{"compound": "tetragonal perovskite KNbO3", "method": "MACE-MPA-0 (machine-learned potential)", "cell volume V [Å³]": 68.71, "number of atoms in the cell": 5}
{"compound": "MnAl2S2Se2", "space_group": "No. 1", "method": "r²SCAN", "cell volume V [Å³]": 164.3, "number of atoms in the cell": 7}
{"compound": "Hf2FeRu", "space_group": "P4/mmm", "method": "r²SCAN", "cell volume V (Z = 1) [Å³]": 64.76}
{"compound": "SnGeO3", "space_group": "No. 14", "method": "HSE06+D3", "cell volume V [Å³]": 248.0, "number of atoms in the cell": 20}
{"compound": "α-CdSO4", "space_group": "Pmn21", "method": "r²SCAN+rVV10", "cell volume V (12 atoms) [Å³]": 143.8}
{"compound": "Au3TaSeTe3", "space_group": "No. 160", "method": "r²SCAN0", "cell volume V (hexagonal axes) [Å³]": 721.4, "number of atoms in the cell": 24, "volume per atom [Å³]": 30.06}
{"compound": "CsCl-type CoSi", "space_group": "No. 221", "method": "PET-OMat-S (machine-learned potential)", "cell volume V (Z = 1) [Å³]": 21.60, "volume per atom [Å³]": 10.80}
{"compound": "ZrWMo2Si4", "space_group": "No. 25", "method": "r²SCAN", "cell volume V (Z = 1) [Å³]": 125.5}
{"compound": "D022 TaAl3", "space_group": "No. 139", "method": "optB88-vdW", "cell volume V (8 atoms) [Å³]": 127.3, "volume per atom [Å³]": 15.91}
{"compound": "Pb3(BO3)2", "space_group": "C2/m", "method": "HSE06+D3", "cell volume V [Å³]": 326.5, "number of formula units Z": 2, "volume per atom [Å³]": 14.84}
{"compound": "SrSc2Te4", "space_group": "No. 62", "method": "r²SCAN+rVV10", "cell volume V (28 atoms) [Å³]": 858.2}
{"compound": "Cu3Ga", "space_group": "No. 139", "method": "MACE-MPA-0 (machine-learned potential)", "cell volume V (Z = 2) [Å³]": 101.3}